Calculated properties

Q: What does DFT-HSE06 give for Re on In's site in amorphous InGaZnO4 (mean over sites) (remark: this method missed its lab check; a learned potential made the glass; often inside a band)?
A: The vertical defect level above Ev, charge state +3 to +2 is 2.75 eV and the Ec − E_vert(+3→+2) is -0.02 eV.